PtCd₂O₄ (Pbam, #55), cell parameters taken from Ca₂PtO₄ | r2SCAN (remark: without LO-TO splitting) | highest optical phonon frequency at Γ: 591 cm^-1